DFT results

self-consistent phonons (a learned potential corrected by r2SCAN+rVV10, on DFT's structure as the potential relaxed it when warm) gives Cr2ZrTe4 (space group P21/m) (temperature: 800) a lowest static frequency in the superlattice at 800 K by SCPH in a potential corrected to r2SCAN of 23 cm⁻¹, a static frequency of the softest mode that doubles the cell at 800 K by SCPH in a potential corrected to r2SCAN of 23 cm⁻¹, a static frequency of the lowest optical mode at Γ at 800 K by SCPH in a potential corrected to r2SCAN of 39 cm⁻¹, an anharmonicity σ, with zero-point motion, at 800 K by SCPH in a potential corrected to r2SCAN of 0.36, a vibrational free energy at 800 K by SCPH in a potential corrected to r2SCAN of -317.2 meV per atom and a vibrational entropy at 800 K by SCPH in a potential corrected to r2SCAN of 445.2 J/(mol K).